Calculated properties

DFT (PBE) run on Rb2HfI2Cl4 in I4/mmm finished: conventional cell volume = 666.9 Å³, number of atoms in the cell = 18
PET-OMat-S (machine-learned potential) run on In3Ga2P2Sb3 in R3m finished: unit-cell volume (hexagonal axes, 30 atoms) = 899.2 Å³
r2SCAN+rVV10 run on MoTiSe4 (molybdenum titanium selenide) in P-6m2 finished: cell volume = 128.5 Å³, number of formula units Z = 1, volume per atom = 21.42 Å³
MACE-MPA-0 (machine-learned potential) run on Cr2MoMn in R-3m finished: cell volume V (hexagonal axes) = 156.3 Å³, number of formula units Z = 3, volume per atom = 13.03 Å³
PET-MAD-S 1.6 (machine-learned potential) run on Hg5SeTe4 in I-4 finished: conventional cell volume = 686.9 Å³, number of formula units Z = 2
DFT (r2SCAN) run on intermetallic MgCu2Sn in Fm-3m finished: unit cell volume = 254.0 Å³, number of atoms in the cell = 16, volume per atom = 15.88 Å³
r2SCAN+rVV10 run on Y2Sc2Ga2O (yttrium scandium gallium oxide) in I4/mmm finished: volume of the unit cell = 281.4 Å³, number of atoms in the cell = 14
DFT (r2SCAN) run on Co3Fe3O8 in Cm finished: unit cell volume = 283.6 Å³, number of formula units Z = 2
DFT (PBEsol) run on AgCu3Ni2Sn2 in Pmm2 finished: volume of the unit cell (8 atoms) = 112.4 Å³
DFT (r2SCAN) run on LiBeNbO3 (lithium beryllium niobium oxide) in P3m1 finished: unit cell volume = 52.50 Å³, number of atoms in the cell = 6
PET-MAD-S 1.6 (machine-learned potential) run on Be2Hg3SSe4 in I-4m2 finished: volume of the conventional unit cell = 467.0 Å³, number of atoms in the cell = 20, volume per atom = 23.35 Å³
MACE-MPA-0 (machine-learned potential) run on CuTlSe2 (copper thallium selenide) in P-4m2 finished: unit cell volume (4 atoms) = 106.6 Å³
rev-vdW-DF2 run on Zn2STe in R3m finished: volume of the unit cell (hexagonal axes) = 296.0 Å³, number of formula units Z = 3
DFT (r2SCAN) run on WMoRuCo5 in Amm2 finished: unit cell volume (16 atoms) = 187.5 Å³
DFT (PBEsol) run on SnS2 in Fd-3m finished: unit cell volume (Z = 16) = 1110 Å³
PET-MAD-S 1.6 (machine-learned potential) run on half-Heusler HfRhAs in F-43m finished: unit-cell volume (Z = 4) = 221.9 Å³
r2SCAN+D3(BJ)-ATM run on C10H4Cl2N4Te4 in P21/c finished: unit cell volume = 767.9 Å³, number of atoms in the cell = 48, volume per atom = 16.00 Å³
DFT (r2SCAN) run on Cu in Fm-3m finished: unit cell volume (4 atoms) = 45.70 Å³, volume per atom = 11.42 Å³
r2SCAN+rVV10 run on intermetallic MgZrNi2Bi2 in Pmn21 finished: conventional cell volume (12 atoms) = 238.1 Å³
r2SCAN+U run on FeOF in Pnma finished: volume of the unit cell (12 atoms) = 137.2 Å³
DFT-LDA run on Al2AsN in P-4m2 finished: volume of the unit cell (Z = 1) = 61.33 Å³
DFT (r2SCAN) run on intermetallic Ca2Ni7 in R-3m finished: conventional cell volume (hexagonal axes, 54 atoms) = 751.7 Å³
OFR2 run on Sc4GaAs5 (scandium gallium arsenide) in Imm2 finished: unit-cell volume (20 atoms) = 534.1 Å³
DFT-LDA run on MoAlO4 (molybdenum aluminum oxide) in Cmmm finished: unit cell volume = 115.6 Å³, number of atoms in the cell = 12, volume per atom = 9.635 Å³